Computed values

6H-SiC(0001) covered by Mg2La
functional: r2SCAN with HSE06 band edges
remark: this method failed its lab check
n-SBH: 1.47 eV
p-SBH: 1.44 eV

MnPt3 on 3C-SiC(110)
functional: r2SCAN with HSE06 band edges
remark: this method failed its lab check
n-SBH: 0.78 eV
p-SBH: 1.44 eV

berlinite-type GaPO4(01−12)/Co(0001) interface
functional: r2SCAN+rVV10 with HSE06 band edges
n-SBH: 3.03 eV

Sr3SnO(110)/ZnSe(110) interface
functional: r2SCAN+rVV10 with HSE06 band edges
remark: this method failed a lab check: a barrier's change between two metals on one substrate
n-SBH: 0.35 eV
p-SBH: 1.99 eV

amorphous Hf2Lu2O7 on GaN
functional: r2SCAN with hybrid band edges
remark: a learned potential made the glass; this method failed a lab check: barrier for electrons
conduction-edge offset (Hf2Lu2O7 relative to GaN): 1.788 eV

6H-SiC(0001) covered by W
functional: r2SCAN with HSE06 band edges
remark: this method failed its lab check
n-SBH: 1.12 eV
p-SBH: 1.79 eV
lab value: W on SiC (6H): Schottky barrier for electrons 0.84 eV (445 K, n-type), Schottky barrier for holes 1.67 eV (473 K, p-type)

Zr5Te6(10-11)/cubic CdS(110) interface
functional: r2SCAN+rVV10 with HSE06 band edges
remark: this method failed a lab check: a barrier's change between two metals on one substrate
n-SBH: -0.128 eV
p-SBH: 2.24 eV

V3Ge(111)/Nd2O3(0001) interface
functional: r2SCAN+rVV10 with HSE06 band edges
remark: this method failed a lab check: a barrier's change between two metals on one substrate; 4f levels left out
n-SBH: 1.25 eV
p-SBH: 4.02 eV

SrO-terminated cubic perovskite-type SrTiO3(001)/In(101) interface
functional: r2SCAN+rVV10 with HSE06 band edges
n-SBH: 0.37 eV

I4/mcm Mo5Si3(110) on C2/c LaNbO4(110)
functional: r2SCAN+rVV10 with HSE06 band edges
remark: this method failed a lab check: a barrier's change between two metals on one substrate
n-SBH: 1.28 eV
p-SBH: 3.98 eV

Pt(001) on CeO2(110) (fluorite structure)
functional: r2SCAN+rVV10 with HSE06 band edges
n-SBH: 1.07 eV

rock salt-type ScN(001)/Al(111) interface
functional: r2SCAN+rVV10 with HSE06 band edges
n-SBH: -0.42 eV

Zr5Si3 on Si(111), with segregated N
functional: r2SCAN with HSE06 band edges
remark: this method failed its lab check
n-SBH: 0.52 eV
p-SBH: 0.60 eV

NdMg2(110)/K2PtS2(011) interface
functional: r2SCAN+rVV10 with HSE06 band edges
remark: this method failed a lab check: a barrier's change between two metals on one substrate; 4f levels left out
n-SBH: 0.438 eV
p-SBH: 1.97 eV

FePd(101)/TaBO4(110) interface
functional: r2SCAN+rVV10 with HSE06 band edges
remark: this method failed a lab check: a barrier's change between two metals on one substrate
n-SBH: 1.14 eV
p-SBH: 4.15 eV

4H-SiC(0001) covered by AuPb2
functional: r2SCAN with HSE06 band edges
remark: this method failed its lab check
n-SBH: 1.49 eV
p-SBH: 1.65 eV